Calculated properties

r2SCAN gives Ti2NbFe3 (P4/mmm, tetragonal) a colour CIELAB (L*) of 76, a colour CIELAB (a*) of 1, a colour CIELAB (b*) of 1 and a colour CIELAB (C*) of 2.
r2SCAN predicts that Nb3Zn (Pm-3m, cubic) has a colour CIELAB (L*) of 80, a colour CIELAB (a*) of 1, a colour CIELAB (b*) of -4 and a colour CIELAB (C*) of 4.
r2SCAN predicts that MoRh4Pt3 (I4/mmm, tetragonal) has a colour CIELAB (L*) of 89, a colour CIELAB (a*) of 1, a colour CIELAB (b*) of 3 and a colour CIELAB (C*) of 3.
r2SCAN gives TaCo5 (Cmmm, orthorhombic) a colour CIELAB (L*) of 82, a colour CIELAB (a*) of 0.00, a colour CIELAB (b*) of -1 and a colour CIELAB (C*) of 1.
r2SCAN predicts that Ca2Pt4GeSb3 (P-4m2) has a colour CIELAB (L*) of 75, a colour CIELAB (a*) of 1, a colour CIELAB (b*) of 12 and a colour CIELAB (C*) of 12.
r2SCAN+rVV10 gives CoPt2Se6 (C2/m) a colour CIELAB (L*) of 72, a colour CIELAB (a*) of -2, a colour CIELAB (b*) of -2 and a colour CIELAB (C*) of 3.
r2SCAN gives YAgAu2Zn2 (P-3m1, trigonal) a colour CIELAB (L*) of 86, a colour CIELAB (a*) of -4, a colour CIELAB (b*) of 12 and a colour CIELAB (C*) of 13.
r2SCAN predicts that Hf2ZrInN (P4/mmm, tetragonal) has a colour CIELAB (L*) of 75, a colour CIELAB (a*) of -6, a colour CIELAB (b*) of -7 and a colour CIELAB (C*) of 9.
r2SCAN predicts that W3IrB3 (Cmcm, orthorhombic) has a colour CIELAB (L*) of 82, a colour CIELAB (a*) of -1, a colour CIELAB (b*) of 5 and a colour CIELAB (C*) of 6.
r2SCAN gives Ca6Ir2Ag (Immm, orthorhombic) a colour CIELAB (L*) of 77, a colour CIELAB (a*) of 4, a colour CIELAB (b*) of 3 and a colour CIELAB (C*) of 5.
r2SCAN gives LaPt2ZnGa (I-4m2, tetragonal) a colour CIELAB (L*) of 73, a colour CIELAB (a*) of 18, a colour CIELAB (b*) of 3 and a colour CIELAB (C*) of 18.
r2SCAN gives Bi2ZnO6 (P42/mnm, tetragonal) a colour CIELAB (L*) of 53, a colour CIELAB (a*) of 1, a colour CIELAB (b*) of -1 and a colour CIELAB (C*) of 2.
r2SCAN predicts that InGa2Sn2 (P4/mbm, tetragonal) has a colour CIELAB (L*) of 94, a colour CIELAB (a*) of 0.00, a colour CIELAB (b*) of 0.00 and a colour CIELAB (C*) of 0.00.
r2SCAN gives ZnGa3Al3 (P63/m, hexagonal) a colour CIELAB (L*) of 99, a colour CIELAB (a*) of 0.00, a colour CIELAB (b*) of 0.00 and a colour CIELAB (C*) of 0.00.
r2SCAN predicts that RhPt2Cu (Cmmm, orthorhombic) has a colour CIELAB (L*) of 89, a colour CIELAB (a*) of 1, a colour CIELAB (b*) of 4 and a colour CIELAB (C*) of 4.
r2SCAN predicts that Y2CTe (P63/mmc, hexagonal) has a colour CIELAB (L*) of 69, a colour CIELAB (a*) of -9, a colour CIELAB (b*) of 15 and a colour CIELAB (C*) of 17.
r2SCAN gives Zr3Pd7Si4 (C2/m, monoclinic) a colour CIELAB (L*) of 78, a colour CIELAB (a*) of -2, a colour CIELAB (b*) of 3 and a colour CIELAB (C*) of 4.
r2SCAN predicts that Ti4IrZn (P4/mmm, tetragonal) has a colour CIELAB (L*) of 81, a colour CIELAB (a*) of 0.00, a colour CIELAB (b*) of 4 and a colour CIELAB (C*) of 4.
r2SCAN gives NbCo4Ru (F-43m) a colour CIELAB (L*) of 82, a colour CIELAB (a*) of -4, a colour CIELAB (b*) of 4 and a colour CIELAB (C*) of 6.
r2SCAN gives BaSrMg10 (Pmmm, orthorhombic) a colour CIELAB (L*) of 89, a colour CIELAB (a*) of 1, a colour CIELAB (b*) of 1 and a colour CIELAB (C*) of 1.
r2SCAN gives Zr4C2P (Cmcm, orthorhombic) a colour CIELAB (L*) of 70, a colour CIELAB (a*) of 2, a colour CIELAB (b*) of 0.00 and a colour CIELAB (C*) of 2.
r2SCAN gives IrCuGa4 (I41/amd, tetragonal) a colour CIELAB (L*) of 82, a colour CIELAB (a*) of 8, a colour CIELAB (b*) of 10 and a colour CIELAB (C*) of 13.
r2SCAN predicts that YFeCoB2 (I-4m2, tetragonal) has a colour CIELAB (L*) of 71, a colour CIELAB (a*) of -1, a colour CIELAB (b*) of 11 and a colour CIELAB (C*) of 11.
r2SCAN gives Ni3Sb (Pm-3m) a colour CIELAB (L*) of 80, a colour CIELAB (a*) of 1, a colour CIELAB (b*) of 12 and a colour CIELAB (C*) of 12.